Task: estimate the r2SCAN+SOC result for HfAs (Cmcm).
Answer: cell volume V (24 atoms) 463.6 Å³ and volume per atom 19.32 Å³

Q: What does HSE06 give for SrClBr (P4/nmm)?
A: The cell volume V is 188.2 Å³, the number of formula units Z is 2 and the volume per atom is 31.37 Å³.

Task: estimate the HISS result for In4GaAs2Sb3 (R3m).
Answer: cell volume V (hexagonal axes, 30 atoms) 914.5 Å³

Q: What does optB88-vdW give for YClBr2 (C2/m)?
A: The cell volume V (16 atoms) is 501.9 Å³ and the volume per atom is 31.37 Å³.

Q: What does PBEsol give for MgHg4Se2Te3 (I-4m2)?
A: The cell volume V is 641.5 Å³, the number of formula units Z is 2 and the volume per atom is 32.08 Å³.

Q: What does LDA give for Tl2NaInF6 (I4/m)?
A: The cell volume V (20 atoms) is 301.1 Å³ and the volume per atom is 15.05 Å³.

Q: What does PET-OMat-S (machine-learned potential) give for Cd12S9TeSe2 (P31m)?
A: The cell volume V is 660.6 Å³ and the number of formula units Z is 1.

Task: estimate the PBEsol result for CaAcSb (I4/mmm).
Answer: cell volume V (12 atoms) 397.8 Å³

Q: What does rev-vdW-DF2 give for SnGeO2 (P4mm)?
A: The cell volume V is 64.05 Å³ and the number of formula units Z is 1.

Task: estimate the r2SCAN result for Ba2Sr4Al3Sb3O18 (P-3m1).
Answer: cell volume V 361.5 Å³ and number of atoms in the cell 30

Task: estimate the r2SCAN result for BeZnGa2As2Te2 (P2221).
Answer: cell volume V 772.5 Å³ and number of atoms in the cell 32

Task: estimate the HSE06 result for BaSn5 (P6/mmm).
Answer: cell volume V 179.1 Å³, number of atoms in the cell 6 and volume per atom 29.85 Å³